Calculated properties

We ran r2SCAN on half-Heusler ScPdSb and found that its cell volume is 255.0 Å³ and its number of formula units Z is 4.
When SnGe2S2Te (space group P3m1) is calculated with PET-OMAD-S (machine-learned potential), the unit-cell volume is 138.2 Å³, the number of atoms in the cell is 6 and the volume per atom is 23.03 Å³.
When Th₂SbN₂ (space group #139) is calculated with r²SCAN+SOC, the unit-cell volume is 226.8 Å³ and the number of formula units Z is 2.
When intermetallic NbCoCuAl (space group #99) is calculated with PBEsol, the cell volume V is 52.07 Å³ and the number of formula units Z is 1.
We ran PBE+D3(BJ) on Ga3AlO6 (space group R3) and found that its volume of the conventional unit cell (hexagonal axes) is 287.4 Å³ and its number of atoms in the cell is 30.
When Ag2CrO4 (space group Pnma) is calculated with vdW-DF-cx, the unit cell volume is 377.2 Å³, the number of formula units Z is 4 and the volume per atom is 13.47 Å³.
When Hf3N4 (space group I-43d) is calculated with PBE, the volume of the unit cell is 435.8 Å³ and the number of atoms in the cell is 28.
When CaFeN₃ (calcium iron nitride) (space group #63) is calculated with r2SCAN, the volume of the unit cell (20 atoms) is 254.8 Å³.
When MoSn₂S₄Se₂ (space group #164) is calculated with rev-vdW-DF2, the cell volume (Z = 1) is 199.2 Å³.
When Li₂SrSiO₄ (space group #121) is calculated with optB88-vdW, the volume of the conventional unit cell is 180.2 Å³ and the number of formula units Z is 2.
We ran LDA on wurtzite CdS (space group #186) and found that its cell volume (Z = 2) is 94.97 Å³.
We ran WC on InGaPSb (space group #25) and found that its cell volume (4 atoms) is 109.1 Å³.